DFT results

largely disordered Sc3Os/ZrO2 stack, interfacial oxygen 4.5 nm⁻² | r2SCAN meta-GGA (remark: a learned potential made the glass; this method failed its lab check) | effective work function: 3.436 eV
hexagonal ZrB2 (11-20)/pyrochlore Gd2Sn2O7 (110) | r²SCAN+rVV10 | shortest distance across: 2.05 Å | interface dipole: 0.215 eV
Au2O3Se3S in P1 | r²SCAN+rVV10 | theoretical least direct gap: 0.66 eV
HfSeS in C2/m | HSE06 hybrid DFT | theoretical least direct gap: 1.38 eV | theoretical band gap with spin-orbit coupling: 1.11 eV | theoretical least direct gap with spin-orbit coupling: 1.28 eV
CuSm2RbSe4 in Cmcm | r²SCAN+rVV10 | rms displacement at 298 K (Rb, a): 0.111 Å | rms displacement at 298 K (Rb, b): 0.114 Å | rms displacement at 298 K (Rb, c): 0.150 Å | rms displacement at 298 K (Sm, a): 0.085 Å | rms displacement at 298 K (Sm, b): 0.096 Å | rms displacement at 298 K (Sm, c): 0.095 Å
kawazulite (Bi2Te2Se), N incorporated on the Se sublattice | HSE06 hybrid DFT | transition level above valence band (0/-1): 0.00 eV | transition level below conduction band (0/-1): 0.71 eV
Cr3PdTe8 in R-3m | r²SCAN+rVV10 | net magnetic moment: 0.65 μB per atom
CuMgCa in P-62m | r2SCAN meta-GGA | interband ε2 (0.5 eV): 86 | interband ε2 (0.75 eV): 41 | interband ε2 (1 eV): 31 | interband ε2 (1.25 eV): 23 | interband ε2 (1.5 eV): 12 | interband ε2 (2 eV): 6.1
Cd2ZnPd6V3 in Cmmm | r2SCAN meta-GGA (remark: doubtful: the cells may be in different spin or electronic states, so their differences needn't come from the stated change) | formation energy: -0.32 eV per atom
LaSe2F in P-1 | r²SCAN with spin–orbit coupling | r2SCAN gap with the coupling: 1.14 eV
Be7CdS5Se3 in P3m1 | SevenNet-0 (machine-learned potential) (remark: without LO-TO splitting) | highest zone-center phonon frequency: 603 cm⁻¹
AgTeO4 in C2/c | r2SCAN meta-GGA | sizes of spin moments (with spin-orbit coupling, Ag): 0.38 μB